Calculated properties

* CoMgO₂ (space group Pmn2₁, #31): rigid-ion Morse (force field) (remark: not the ground state) unit cell volume 96.17 Å³, number of atoms in the cell 8
* Mo₆V (space group R3̄m, #166): SevenNet-l3i5 (machine-learned potential) unit cell volume (hexagonal axes) 326.8 Å³, number of atoms in the cell 21
* rock-salt calcium selenide (space group Fm3̄m, #225): vdW-DF2 unit cell volume (Z = 4) 221.4 Å³
* bixbyite alumina: OFR2 unit cell volume (Z = 16) 705.3 Å³
* NiO (nickel oxide) (space group P4₂/mmc, #131): PBE unit cell volume 40.11 Å³, number of formula units Z 2
* Pt₄Sc₂YLaMg₂ (space group C222, #21): PET-MAD-S 1.6 (machine-learned potential) unit cell volume (Z = 2) 425.2 Å³
* Pb₈HgZnSe₈Te₂ (space group Amm2, #38): r2SCAN unit cell volume 1182 Å³, number of formula units Z 2
* ReBaO₄ (space group Cmcm, #63): r2SCAN unit cell volume (24 atoms) 352.1 Å³, volume per atom 14.67 Å³
* Zn₄BaO₅ (space group Amm2, #38): r2SCAN unit cell volume (Z = 2) 262.8 Å³, volume per atom 13.14 Å³
* TbRu2B2 (space group I4/mmm): HSEsol unit cell volume (10 atoms) 144.5 Å³
* ThLuO₂N (space group P3m1, #156): HSE06 unit cell volume (5 atoms) 72.50 Å³, volume per atom 14.50 Å³
* TaSnO₄ (space group C2/c, #15): r2SCAN+rVV10 unit cell volume 1819 Å³, number of atoms in the cell 144, volume per atom 12.63 Å³
* In₅Pt₃ (space group C2/m, #12): r2SCAN unit cell volume 665.0 Å³, number of formula units Z 4
* GaInSe₂ (space group Pmma, #51): PET-MAD-S 1.6+D3(BJ) (machine-learned potential) unit cell volume 433.7 Å³, number of formula units Z 4
* Ti2Co3Al (space group R-3m): MS-B86bl unit cell volume (hexagonal axes) 227.3 Å³, number of atoms in the cell 18, volume per atom 12.63 Å³
* AgGe2As3 (space group Cc): r2SCAN unit cell volume 573.5 Å³, number of formula units Z 4
* ordered Ba₀.₅Ca₀.₅ZrO₃ (space group P4/mmm, #123): PBEsol unit cell volume (10 atoms) 141.8 Å³, volume per atom 14.18 Å³
* Mo₃S₈ (space group P3m1, #156): r2SCAN+rVV10 unit cell volume 776.5 Å³, number of atoms in the cell 33, volume per atom 23.53 Å³
* SiZrO₄ (space group P4̄m2, #115): MACE-MPA-0 (machine-learned potential) unit cell volume 63.75 Å³, number of atoms in the cell 6
* TiZrCa₂O₆ (space group Fm3̄m, #225): PET-MAD-S 1.6 (machine-learned potential) unit cell volume 503.8 Å³, number of formula units Z 4
* Cr5Ir (space group P4/mmm): PBEsol unit cell volume 70.05 Å³, number of atoms in the cell 6, volume per atom 11.68 Å³
* Ir₂VMo (space group P4/mmm, #123): PET-OMat-S (machine-learned potential) unit cell volume 57.76 Å³, number of atoms in the cell 4
* GaIn₂Pd₂ (space group P3̄m1, #164): r2SCAN unit cell volume 92.85 Å³, number of atoms in the cell 5, volume per atom 18.57 Å³
* vacancy-ordered double perovskite Cs2WCl6 (space group Fm-3m): LDA unit cell volume (Z = 4) 908.7 Å³